crystal  space group  functional  softest optical mode frequency at q = 0 (negative if unstable) [cm-1]  electron-phonon coupling constant λ  electron mean free path at 300 K [nm]
NiGe (nickel germanide)  Pmmn  r2SCAN meta-GGA  95.67  0.233  11.61